According to LAK, TaV$_2$Ge$_2$ (P4/mbm) (uniaxial strain ∥ [100]: +2%) has a density of electronic states g(E) within roughly 0.2 eV on either side of the Fermi level of 0.627 states/eV per atom, an E(ε) − E(0) of -1.872 meV per atom and an axial stress under uniaxial loading (tensile positive) of 0.727 GPa.
At the r2SCAN level, GaAl(BO$_3$)$_2$ (R$\bar{3}$) shows a ⟨ħω_LO⟩ of 91 meV.
At the HSE06 + spin-orbit coupling level, holes in Zn$_3$GeF$_8$ (Cm) shows a thermopower S with 1e+18 carriers/cm³ at 900 K of 769 μV K⁻¹, a thermopower S with 1e+19 carriers/cm³ at 900 K of 570 μV K⁻¹, a thermopower S with 1e+20 carriers/cm³ at 900 K of 372 μV K⁻¹ and a thermopower S with 1e+21 carriers/cm³ at 900 K of 170 μV K⁻¹.
According to r2SCAN, BaPt$_3$P (P4/nmm) has an elastic stiffness constant C$_{11}$ of 187 GPa, an elastic stiffness constant C$_{12}$ of 80.6 GPa, an elastic stiffness constant C$_{13}$ of 106 GPa, an elastic stiffness constant C$_{33}$ of 206 GPa, an elastic stiffness constant C$_{44}$ of 53.1 GPa and an elastic stiffness constant C$_{66}$ of 42.5 GPa.
According to PBEsol, K2SnF6 (P-31m) (remark: without LO-TO splitting) has a highest-frequency Γ mode without LO–TO splitting of 546 1/cm.
At the r2SCAN level, Hf$_3$Zr$_2$In$_3$ (Pmmm) shows a width of the hyperbolic frequency range of 0.00 eV and an avg. Im ε$_{inter}$ for λ from 800 to 2500 nm of 43.
According to r2SCAN, Sc$_2$Ti$_2$Ge$_2$N (I4/mmm) has a bulk modulus of 124 GPa.
According to r2SCAN with HSE06 band edges, a zinc interstitial defect in zinc-blende GeSi (in the growth regime where the defect forms most readily) (remark: further charges may be stable) has a ΔH$_f$ (E$_F$ = E$_{VBM}$ + E$_g$/2) of 2.54 eV.